* Sr7MgTa16O48 in Cm, (20-1) surface: r2SCAN surface energy 1.06 J/m²